Task: estimate the r²SCAN result for Rb₃BaBi(P₂O₇)₂ (P2₁, #4).
Answer: Pugh ratio (K/G) 2.10, longitudinal sound velocity vL 3.78 km/s, shear sound velocity 2.04 km/s, mean sound speed 2.28 km/s, T_Debye 265 K and glass limit of κ_lat 0.67 W/(m·K)

Task: estimate the r²SCAN result for YTi₂CoIr (I4mm, #107) (remark: metallic, and in good metals electrons carry most of the heat).
Answer: Pugh ratio (K/G) 3.36, longitudinal sound velocity vL 4.94 km/s, shear sound velocity 2.28 km/s, mean sound speed 2.57 km/s, T_Debye 292 K and glass limit of κ_lat 0.77 W/(m·K)

Q: What does r²SCAN give for CrFe₄Al₃ (P4/mmm, #123) (remark: metallic, and in good metals electrons carry most of the heat)?
A: The Pugh ratio (K/G) is 1.81, the longitudinal sound velocity vL is 6.32 km/s, the shear sound velocity is 3.57 km/s, the mean sound speed is 3.97 km/s, the T_Debye is 513 K and the glass limit of κ_lat is 1.4 W/(m·K).

Q: What does r2SCAN+U give for LaInMo₂O₈ (P3̄m1, #164)?
A: The Pugh ratio (K/G) is 3.21, the longitudinal sound velocity vL is 3.32 km/s, the shear sound velocity is 1.56 km/s, the mean sound speed is 1.75 km/s, the T_Debye is 191 K and the glass limit of κ_lat is 0.48 W/(m·K).